Computed values

[r2SCAN meta-GGA] IrB2 (iridium diboride) [#225]: unit cell volume = 127.2 Å³, number of atoms in the cell = 12
[HSE06 hybrid DFT] MgIn2Te4 (magnesium indium telluride) [#82]: conventional cell volume = 506.1 Å³, number of atoms in the cell = 14
[PET-MAD-S 1.6 (machine-learned potential)] Li3TaO4 [Pmn21]: unit cell volume = 178.8 Å³, number of atoms in the cell = 16
[r2SCAN meta-GGA] Ba2Ir2Ga5 [P4/mmm]: volume of the conventional unit cell = 234.1 Å³, number of formula units Z = 1
[DFT (PBEsol)] TiSiC2 [#186]: cell volume V (Z = 2) = 92.96 Å³
[DFT (PBE)] Nb2Se8I [#97]: cell volume (44 atoms) = 1246 Å³, volume per atom = 28.33 Å³
[r2SCAN meta-GGA] Sr3SbBO3 [#194]: unit cell volume (Z = 2) = 338.2 Å³, volume per atom = 21.14 Å³
[DFT (PBEsol)] BaSrAs4O12 [P2/m]: unit cell volume = 237.0 Å³, number of formula units Z = 1